Computed values

With revTPSS, we obtain for Cu3Au-type Pt₃Mg a total magnetic moment of 0.00 μB per formula unit.
With PBEsol, we obtain for LaGdO₃ in P6₃/mmc (remark: another spin order may be lower) a total magnetic moment of 7.0 μB per formula unit.
Calculations on Sn₇Ti₆O₂₆ in P2₁ with r2SCAN yield a total magnetic moment of 0.00 μB per formula unit.
With r2SCAN, we obtain for Cr2Pd9Pt in P4/mmm a total magnetic moment of 0.00 μB per formula unit.
Calculations on Sc₂SiSe in I4₁/amd with r2SCAN+rVV10 yield a total magnetic moment of 0.00 μB per formula unit.
Calculations on SnPdTm in P6̄2m with r2SCAN (remark: 4f moments left out) yield a total magnetic moment of 0.00 μB per formula unit.
Calculations on NiScGe in Pnma with PBE yield a total magnetic moment of 0.00 μB per formula unit.
Calculations on Ni₂Pt₂Pd₂Fe₃ in Cm with r2SCAN (remark: another spin order may be lower) yield a total magnetic moment of 12.44 μB per formula unit.
With r2SCAN+U+rVV10, we obtain for TiNi₂BiO₆ in Pnma a total magnetic moment of 0.00 μB per formula unit.
With HSE06+D3, we obtain for P₄Se₃ in Pnma a total magnetic moment of 0.00 μB per formula unit.
With r2SCAN, we obtain for TmZnIn in P63mc (remark: 4f moments left out) a total magnetic moment of 0.00 μB per formula unit.
Calculations on Pb2TiNbO6 in P4/mmm with PBEsol yield a total magnetic moment of 0.11 μB per formula unit.
Calculations on V₂Li₈O₉ in P1̄ with r2SCAN yield a total magnetic moment of 0.00 μB per formula unit.
Calculations on Si₂Se in Pmmn with rev-vdW-DF2 yield a total magnetic moment of 0.00 μB per formula unit.
Calculations on Si₂S in P6₃/mmc with HSE06+D3 yield a total magnetic moment of 0.00 μB per formula unit.
With r2SCAN, we obtain for Rh₃Fe in P6₃/mmc a total magnetic moment of 0.00 μB per formula unit.